Calculated properties

| Formula | Space group | Case | Method | Remark | Result |
|---|---|---|---|---|---|
| m-HfO₂ | - | Sn–Nb complex (Sn_Hf–Nb_Hf) | DFT-HSE06 | shallow levels aren't counted | highest stable charge state 1 e; lowest charge at which the defect is stable -3 e |
| Tl2CeGeS4 | P2/m | - | r2SCAN+rVV10 | - | Ge 4s orbital occupancy per atom 1.9; band center ε_4s − E_VBM of occupied Ge states -6.14 eV; Ge 4p orbital occupancy per atom 1.7; S 3p orbital occupancy per atom 4.5; band center ε_3p − E_VBM of occupied S states -2.52 eV |
| C₃H₆AgClN₄ | Pnma | - | r2SCAN+rVV10 | - | energy above the convex hull 354 meV/atom; cohesive energy per atom 4.06 eV per atom; crystallographic density Dx 2.50 g/cc |
| La₃Tl | Pm3̄m | - | DFT-r2SCAN | - | lightness (L*) 85; a* value -3; CIELAB b* (+ yellow, − blue) 4; CIELAB chroma C* 5 |